Fr3Sb2Cl9 (P-3m1) by r2SCAN+rVV10 => electron DOS mass mde 2.7 m_0, effective conduction band density of states (300 K) 1.1e+20 per cm³, energy difference between the first and second conduction bands 0.00 eV, valence-band hole effective mass 0.92 m_0, hole density-of-states effective mass 1.0 m_0, VB effective density of states at 300 K 2.6e+19 per cm³
Ba3CaTiWO9 (P63mc) by DFT (r2SCAN) => electron DOS mass mde 2.5 m_0, effective conduction band density of states (300 K) 1e+20 per cm³, energy difference between the first and second conduction bands 0.00 eV, valence-band hole effective mass 3.1 m_0, hole density-of-states effective mass 2.9 m_0, VB effective density of states at 300 K 1.3e+20 per cm³
TlLaCr2O8 (P4/nnc) by DFT (r2SCAN) => electron DOS mass mde 3.7 m_0, effective conduction band density of states (300 K) 1.8e+20 per cm³, energy difference between the first and second conduction bands 0.00 eV, valence-band hole effective mass 3.7 m_0, hole density-of-states effective mass 8.6 m_0, VB effective density of states at 300 K 6.3e+20 per cm³
Dy3(SeO3)4F (P63mc) by DFT (r2SCAN) => electron DOS mass mde 11 m_0, effective conduction band density of states (300 K) 9.6e+20 per cm³, energy difference between the first and second conduction bands 0.00 eV, valence-band hole effective mass 2.6 m_0, hole density-of-states effective mass 2.4 m_0, VB effective density of states at 300 K 9.5e+19 per cm³
Ag4P3Se4 (P-1) by DFT (r2SCAN) => electron DOS mass mde 0.82 m_0, effective conduction band density of states (300 K) 1.8e+19 per cm³, energy difference between the first and second conduction bands 0.41 eV, valence-band hole effective mass 1.8 m_0, hole density-of-states effective mass 3.5 m_0, VB effective density of states at 300 K 1.7e+20 per cm³
LaSi3N5 (P212121) by DFT (r2SCAN) => electron DOS mass mde 4.5 m_0, effective conduction band density of states (300 K) 2.4e+20 per cm³, energy difference between the first and second conduction bands 0.00 eV, valence-band hole effective mass 2.9 m_0, hole density-of-states effective mass 2.7 m_0, VB effective density of states at 300 K 1.1e+20 per cm³
Ba2Ti3Ru4O18 (barium titanium ruthenium oxide) (P21/c) by DFT (r2SCAN) => electron DOS mass mde 2.8 m_0, effective conduction band density of states (300 K) 1.2e+20 per cm³, energy difference from the first conduction band to the next with the same spin 0.00 eV, valence-band hole effective mass 9.1 m_0, hole density-of-states effective mass 8.1 m_0, VB effective density of states at 300 K 5.8e+20 per cm³
C11H9Br3Cu2N2O2 (P-1) by r2SCAN+rVV10 => electron DOS mass mde 4.4 m_0, effective conduction band density of states (300 K) 2.3e+20 per cm³, energy difference from the first conduction band to the next with the same spin 0.01 eV, energy distance to the bottom of the conduction band of opposite spin 1.71 eV, valence-band hole effective mass 32 m_0, hole density-of-states effective mass 9.9 m_0
FePS (P21/c) by DFT (r2SCAN) => electron DOS mass mde 2.3 m_0, effective conduction band density of states (300 K) 8.5e+19 per cm³, energy difference between the first and second conduction bands 0.41 eV, valence-band hole effective mass 1.9 m_0, hole density-of-states effective mass 4.7 m_0, VB effective density of states at 300 K 2.6e+20 per cm³
Ba2ScO3F (P4/nmm) by DFT (r2SCAN) => electron DOS mass mde 0.70 m_0, effective conduction band density of states (300 K) 1.5e+19 per cm³, energy difference between the first and second conduction bands 0.56 eV, valence-band hole effective mass 2.3 m_0, hole density-of-states effective mass 4.3 m_0, VB effective density of states at 300 K 2.3e+20 per cm³
RbSrRuO3 (C2/m) by DFT (r2SCAN) => electron DOS mass mde 5.7 m_0, effective conduction band density of states (300 K) 3.4e+20 per cm³, energy difference from the first conduction band to the next with the same spin 0.01 eV, valence-band hole effective mass 1.2 m_0, hole density-of-states effective mass 4.8 m_0, VB effective density of states at 300 K 2.6e+20 per cm³
Ag2PbPuBr8 (silver lead plutonium bromide) (P-1) by r2SCAN+rVV10 => electron DOS mass mde 9.7 m_0, effective conduction band density of states (300 K) 7.6e+20 per cm³, energy difference from the first conduction band to the next with the same spin 0.27 eV, energy distance to the bottom of the conduction band of opposite spin 1.28 eV, valence-band hole effective mass 2.0 m_0, hole density-of-states effective mass 3.7 m_0
Ba3Np2PuO9 (barium neptunium plutonium oxide) (C2/m) by DFT (r2SCAN) => electron DOS mass mde 13 m_0, effective conduction band density of states (300 K) 1.2e+21 per cm³, energy difference from the first conduction band to the next with the same spin 0.35 eV, valence-band hole effective mass 14 m_0, hole density-of-states effective mass 11 m_0, VB effective density of states at 300 K 8.6e+20 per cm³
alpha-MgH2 (P42/mnm) by DFT (r2SCAN) => electron DOS mass mde 1.3 m_0, effective conduction band density of states (300 K) 3.7e+19 per cm³, energy difference between the first and second conduction bands 0.15 eV, valence-band hole effective mass 1.4 m_0, hole density-of-states effective mass 8.8 m_0, VB effective density of states at 300 K 6.5e+20 per cm³
SrBr2·H2O (Pnma) by DFT (r2SCAN) => electron DOS mass mde 0.33 m_0, effective conduction band density of states (300 K) 4.7e+18 per cm³, energy difference between the first and second conduction bands 0.33 eV, valence-band hole effective mass 1.9 m_0, hole density-of-states effective mass 2.3 m_0, VB effective density of states at 300 K 8.5e+19 per cm³
Na2LiAsSe4 (I-4) by r2SCAN+rVV10 => electron DOS mass mde 0.73 m_0, effective conduction band density of states (300 K) 1.6e+19 per cm³, energy difference between the first and second conduction bands 2.46 eV, valence-band hole effective mass 1.2 m_0, hole density-of-states effective mass 2.0 m_0, VB effective density of states at 300 K 7.2e+19 per cm³
Rb2Ce2VSe6 (C2/m) by r2SCAN+rVV10 => electron DOS mass mde 23 m_0, effective conduction band density of states (300 K) 2.8e+21 per cm³, energy difference from the first conduction band to the next with the same spin 0.00 eV, energy distance to the bottom of the conduction band of opposite spin 0.34 eV, valence-band hole effective mass 25 m_0, hole density-of-states effective mass 14 m_0
h-BN (P63/mmc) by r2SCAN+rVV10 => electron DOS mass mde 2.4 m_0, effective conduction band density of states (300 K) 9.5e+19 per cm³, energy difference between the first and second conduction bands 1.06 eV, valence-band hole effective mass 1.7 m_0, hole density-of-states effective mass 7.5 m_0, VB effective density of states at 300 K 5.1e+20 per cm³
Fr5Rb3H8 (R-3m) by r2SCAN+rVV10 => electron DOS mass mde 0.43 m_0, effective conduction band density of states (300 K) 7.2e+18 per cm³, energy difference between the first and second conduction bands 0.10 eV, valence-band hole effective mass 0.79 m_0, hole density-of-states effective mass 1.5 m_0, VB effective density of states at 300 K 4.6e+19 per cm³
intermetallic BaMg2Bi2 (Fddd) by r2SCAN+rVV10 => electron DOS mass mde 0.38 m_0, effective conduction band density of states (300 K) 5.9e+18 per cm³, energy difference between the first and second conduction bands 0.32 eV, valence-band hole effective mass 0.36 m_0, hole density-of-states effective mass 0.37 m_0, VB effective density of states at 300 K 5.6e+18 per cm³
Tl2OsCl6 (thallium osmium chloride) (I4/mmm) by r2SCAN+rVV10 => electron DOS mass mde 9.0 m_0, effective conduction band density of states (300 K) 6.7e+20 per cm³, energy difference from the first conduction band to the next with the same spin 0.00 eV, valence-band hole effective mass 3.4 m_0, hole density-of-states effective mass 4.4 m_0, VB effective density of states at 300 K 2.3e+20 per cm³
Sr2LaBiO6 (strontium lanthanum bismuth oxide) (C2/m) by DFT (r2SCAN) => electron DOS mass mde 0.53 m_0, effective conduction band density of states (300 K) 9.8e+18 per cm³, energy difference between the first and second conduction bands 3.47 eV, valence-band hole effective mass 1.9 m_0, hole density-of-states effective mass 2.1 m_0, VB effective density of states at 300 K 7.7e+19 per cm³
NaAg2HfF8 (sodium silver hafnium fluoride) (P2/m) by r2SCAN+rVV10 => electron DOS mass mde 28 m_0, effective conduction band density of states (300 K) 3.7e+21 per cm³, energy difference from the first conduction band to the next with the same spin 2.94 eV, valence-band hole effective mass 43 m_0, hole density-of-states effective mass 23 m_0, VB effective density of states at 300 K 2.7e+21 per cm³
CuGe12Si16P3 (P1) by DFT (r2SCAN) => electron DOS mass mde 0.71 m_0, effective conduction band density of states (300 K) 1.5e+19 per cm³, energy difference between the first and second conduction bands 0.19 eV, valence-band hole effective mass 0.37 m_0, hole density-of-states effective mass 0.88 m_0, VB effective density of states at 300 K 2.1e+19 per cm³
K2GeO2S (C2/m) by DFT (r2SCAN) => electron DOS mass mde 0.46 m_0, effective conduction band density of states (300 K) 7.9e+18 per cm³, energy difference between the first and second conduction bands 1.91 eV, valence-band hole effective mass 4.0 m_0, hole density-of-states effective mass 6.0 m_0, VB effective density of states at 300 K 3.7e+20 per cm³
AuIrTe2 (gold iridium telluride) (R-3m) by r2SCAN+rVV10 => electron DOS mass mde 0.98 m_0, effective conduction band density of states (300 K) 2.4e+19 per cm³, energy difference between the first and second conduction bands 2.27 eV, valence-band hole effective mass 0.86 m_0, hole density-of-states effective mass 2.3 m_0, VB effective density of states at 300 K 8.7e+19 per cm³
Tl3Nd2PmSe6 (thallium neodymium promethium selenide) (C2/m) by r2SCAN+rVV10 => electron DOS mass mde 2.4 m_0, effective conduction band density of states (300 K) 9.6e+19 per cm³, energy difference between the first and second conduction bands 0.25 eV, valence-band hole effective mass 0.29 m_0, hole density-of-states effective mass 0.29 m_0, VB effective density of states at 300 K 3.9e+18 per cm³
Rb3NaCe3Se8 (rubidium sodium cerium selenide) (R-3m) by r2SCAN+rVV10 => electron DOS mass mde 47 m_0, effective conduction band density of states (300 K) 8e+21 per cm³, energy difference between the first and second conduction bands 0.00 eV, valence-band hole effective mass 3.6 m_0, hole density-of-states effective mass 5.8 m_0, VB effective density of states at 300 K 3.5e+20 per cm³
BaCu(SO4)2 (P-1) by DFT (r2SCAN) => electron DOS mass mde 22 m_0, effective conduction band density of states (300 K) 2.6e+21 per cm³, energy difference from the first conduction band to the next with the same spin 4.25 eV, valence-band hole effective mass 12 m_0, hole density-of-states effective mass 11 m_0, VB effective density of states at 300 K 8.7e+20 per cm³
CaZn3O4 (calcium zinc oxide) (Amm2) by DFT (r2SCAN) => electron DOS mass mde 0.26 m_0, effective conduction band density of states (300 K) 3.3e+18 per cm³, energy difference between the first and second conduction bands 3.82 eV, valence-band hole effective mass 2.3 m_0, hole density-of-states effective mass 3.7 m_0, VB effective density of states at 300 K 1.8e+20 per cm³
K5ClF4 (R-3m) by DFT (r2SCAN) => electron DOS mass mde 0.56 m_0, effective conduction band density of states (300 K) 1e+19 per cm³, energy difference between the first and second conduction bands 0.52 eV, valence-band hole effective mass 3.8 m_0, hole density-of-states effective mass 5.7 m_0, VB effective density of states at 300 K 3.4e+20 per cm³
Na3Ba2SrAs2P (Amm2) by r2SCAN+rVV10 => electron DOS mass mde 0.44 m_0, effective conduction band density of states (300 K) 7.4e+18 per cm³, energy difference between the first and second conduction bands 0.21 eV, valence-band hole effective mass 0.42 m_0, hole density-of-states effective mass 0.60 m_0, VB effective density of states at 300 K 1.2e+19 per cm³